{"formula": "CsZnVP₆O₁₈", "sg": "P1", "xc": "r²SCAN+U", "5p-projected electron count per Cs site in the occupied bands": 6.0, "DOS-weighted average of E − E_VBM over occupied Cs 5p states [eV]": -7.10, "3d-projected electron count per Zn site in the occupied bands": 10, "DOS-weighted average of E − E_VBM over occupied Zn 3d states [eV]": -4.09, "3d-projected electron count per V site in the occupied bands": 3.0, "DOS-weighted average of E − E_VBM over occupied V 3d states [eV]": -2.15}
{"formula": "ErCuAl", "sg": "P6̄2m", "xc": "DFT (r2SCAN)", "5d-projected electron count per Er site in the occupied bands": 2.2, "occupied Er 5d band centre relative to E_F [eV]": -2.23, "3d-projected electron count per Cu site in the occupied bands": 9.7, "occupied Cu 3d band centre relative to E_F [eV]": -3.54, "3p-projected electron count per Al site in the occupied bands": 2.5, "occupied Al 3p band centre relative to E_F [eV]": -2.63}